{"compound": "ZrFeSi", "space_group": "P4/nmm", "method": "r2SCAN with spin–orbit coupling", "μ₀M_spin [T]": 0.59}
{"compound": "Sr₃OS₂", "space_group": "C2/c", "method": "DFT-r2SCAN", "linear pressure coefficient of E_g [meV/GPa]": -48.8, "theoretical dE_g/d ln V [eV]": 2.56, "theoretical hydrostatic deformation potential of the lowest direct gap (dE/d ln V) [eV]": 3.08, "bulk modulus [GPa]": 52.4}
{"compound": "Cs₂RbPa₂O₇", "space_group": "I4/mmm", "method": "DFT-r2SCAN", "magnitude of the Rb quadrupole coupling constant [MHz]": 0.985, "highest nuclear quadrupole resonance frequency of rubidium [MHz]": 0.493}
{"compound": "CdSe", "space_group": "P42/mnm", "system": "+4.5% biaxial strain in the (100) plane", "method": "PET-OMat-S (machine-learned potential)", "energy difference ΔE with respect to the unstrained lattice [meV/atom]": 20.08, "⟨σ_∥⟩ (tension positive) [GPa]": 2.369}
{"compound": "Al₂(CN₂)₃", "space_group": "R3̄c", "method": "DFT-r2SCAN", "E_form [eV atom⁻¹]": -0.53}
{"compound": "Hg₃BeTe₄", "space_group": "P4̄3m", "method": "r2SCAN+rVV10", "static dielectric constant": 18.8}
{"compound": "KCoSe₂", "space_group": "R3m", "method": "HISS+SOC", "theoretical minimum vertical band gap [eV]": 2.481}
{"compound": "Sr₂CuAg₂", "space_group": "C2/m", "method": "DFT-r2SCAN", "elastic stiffness C11 [GPa]": 53.0, "elastic stiffness C12 [GPa]": 28.3, "elastic stiffness C13 [GPa]": 20.9, "elastic stiffness C22 [GPa]": 61.0, "elastic stiffness C23 [GPa]": 29.8, "elastic stiffness C33 [GPa]": 54.0}
{"compound": "TlSnSe₃", "space_group": "P1̄", "method": "r2SCAN+rVV10", "V/N [Å³ per atom]": 29.2}
{"compound": "ordered Na₀.₂₅Li₂.₇₅P", "space_group": "Pm3̄m", "method": "r2SCAN+rVV10", "E_form [eV atom⁻¹]": -0.73}
{"compound": "BiSb₃Se₂Te₄", "space_group": "R3m", "method": "rVV10", "lowest optical phonon frequency at Γ (imaginary shown as negative) [cm⁻¹]": 18.17}
{"compound": "KSnCl₃", "space_group": "R3c", "method": "r2SCAN+rVV10", "V/N [Å³ per atom]": 30.6}
{"compound": "orthorhombic Ca₂Ge", "method": "r2SCAN shifted to the HSE06 gap", "theoretical E_onset − E_g [eV]": 0.42, "direct absorption edge (α = 10 μm⁻¹) [eV]": 1.75, "absorption coefficient at 589 nm from direct transitions [per μm]": 47, "ideal solar conversion efficiency of a 0.5 micron thick PV cell without phonon-assisted absorption [%]": 17.5}
{"compound": "Bi₆GaNb₃O₁₈", "space_group": "P1", "method": "DFT-r2SCAN", "elastic stiffness C24 [GPa]": -8.1, "elastic stiffness C25 [GPa]": -5.0, "elastic stiffness C26 [GPa]": 1.2, "elastic stiffness C34 [GPa]": -6.3, "elastic stiffness C35 [GPa]": 3.8, "elastic stiffness C36 [GPa]": 5.3}
{"compound": "Cu₆TaVTe₈", "space_group": "P4̄m2", "method": "r2SCAN+rVV10 and r2SCAN", "largest squared electromechanical coupling factor for thickness-shear vibration [%]": 0.6, "maximum e_31,f [C/m²]": 0.12, "highest piezoelectric harvester figure of merit [GPa]": 0.16}
{"compound": "LiPt2Al", "space_group": "P4/mmm", "system": "(001) surface", "method": "DFT-r2SCAN", "E_surf [J/m^2]": 1.73}
{"compound": "Al₉CrO₁₂(BO₃)₂", "space_group": "P1", "method": "r2SCAN+U and HSE06", "static dielectric constant": 6.4}
{"compound": "Na₈Ga₂O₇", "space_group": "P2₁/c", "system": "point defect Tb_Na, 4e site, x = 0.39, y = 0.74, z = 0.47, in the growth limit that most favours the defect", "method": "r2SCAN with HSE06 band edges", "remark": "further charges may be stable", "formation energy for E_F in the middle of the band gap [eV]": -0.47}
{"compound": "NiCN₂", "space_group": "P6₃/mmc", "method": "DFT-r2SCAN", "average self-force constant of Ni [N/m]": 167, "average self-force constant of C [N/m]": 855, "average self-force constant of N [N/m]": 494}
{"compound": "CaLaO(BO₃)", "space_group": "Pnma", "method": "DFT-r2SCAN", "Ca-projected mean phonon frequency [cm⁻¹]": 208, "La-projected mean phonon frequency [cm⁻¹]": 146, "B-projected mean phonon frequency [cm⁻¹]": 869, "O-projected mean phonon frequency [cm⁻¹]": 429}
{"compound": "4H-SiC", "system": "point defect Sc_C, 2b site (1/3, 2/3, 0.44), under the growth conditions most favorable for the defect", "method": "r2SCAN with HSE06 band edges", "remark": "further charges may be stable", "formation energy in the +3 charge state with the Fermi level at the valence band maximum [eV]": 5.40, "formation energy in the +2 charge state with the Fermi level at the valence band maximum [eV]": 6.02, "formation energy in the +1 charge state with the Fermi level at the valence band maximum [eV]": 7.12, "formation energy in the 0 charge state with the Fermi level at the valence band maximum [eV]": 9.71, "formation energy in the -1 charge state with the Fermi level at the valence band maximum [eV]": 12.90, "formation energy in the -2 charge state with the Fermi level at the valence band maximum [eV]": 16.41}
{"compound": "Sc₃Au₄Zn₂", "space_group": "Amm2", "method": "DFT-r2SCAN", "real permittivity ε′ at 633 nm": -5.5, "ε″(633 nm)": 20}
{"compound": "Rb₂LiRuBr₆", "space_group": "C2/m", "method": "r2SCAN+rVV10", "electron effective mass for density of states calculations [m_e]": 9.2, "effective density of states in the conduction band at 300 K [cm^-3]": 7e+20, "CB1–CB2 separation within the CBM spin channel [eV]": 0.96, "hole eff. mass [m_e]": 4.9, "density-of-states mass m_d* for holes [m_e]": 5.6, "300 K effective density of valence-band states N_V [cm^-3]": 3.4e+20}
{"compound": "Hf₃Zr₂TiSn₂", "space_group": "Fmmm", "method": "PET-OMat-S (machine-learned potential)", "E_form [eV atom⁻¹]": -0.28}
{"compound": "ScZn₂", "space_group": "Imma", "system": "in the unit cell of TmZn₂", "method": "OFR2", "DOS within ~0.4 eV of E_F [states/eV per atom]": 0.690}
{"compound": "LuAuO", "space_group": "P4/nmm", "method": "DFT-r2SCAN", "lowest optical phonon frequency at Γ (imaginary shown as negative) [cm⁻¹]": 32.25}
{"compound": "CoNi₂PdAl₄", "space_group": "R3̄m", "method": "DFT-r2SCAN", "V/N [Å³ per atom]": 12.4}
{"compound": "ScIn₂", "space_group": "Cmmm", "method": "DFT-r2SCAN", "bare conduction-electron plasma energy E_p [eV]": 4.28, "minimum Drude plasma frequency over polarization directions [eV]": 3.62, "first (lowest) plasmon energy [eV]": 12.47, "Q_LSP (−ε′/ε″) at 633 nm": 0.22, "solar absorptivity of the opaque material [%]": 38, "fraction of daylight transmitted by a 10-nm-thick film [%]": 18}
{"compound": "Cr₂Cu₅Ga₃", "space_group": "C2/m", "method": "DFT-r2SCAN", "E_form [eV atom⁻¹]": -0.07}
{"compound": "LaZnAsN", "space_group": "R3m", "method": "DFT-r2SCAN", "fraction of daylight transmitted by a 10-nm-thick film [%]": 78, "width of the photon-energy range with hyperbolic dispersion [eV]": 0.12, "average interband contribution to Im(ε) in the 800–2500 nm range": 13}
{"compound": "Sc₄CN", "space_group": "P2/m", "method": "DFT-r2SCAN", "closest Sc–C contact distance [Å]": 2.26}
{"compound": "TaRu3", "space_group": "I4/mmm", "method": "PBEsol with spin–orbit coupling", "ħω_p,a [eV]": 6.3, "Drude plasma energy ħω_p in the c direction [eV]": 5.0}